| crystal | space group | method | shear modulus [GPa] | Young's modulus [GPa] |
|---|---|---|---|---|
| ScCoP | Pnma | r2SCAN meta-GGA | 102 | 252 |